First-principles data

formula, symmetry, method, VB split-off energy [eV], magnitude of the valence-band spin splitting [meV], conduction band spin-splitting energy [meV], conduction-band spin-splitting coefficient α [eV Å]
CdInSbTe, #160, r²SCAN with spin–orbit coupling, 0.70, 0.00, 7, 0.92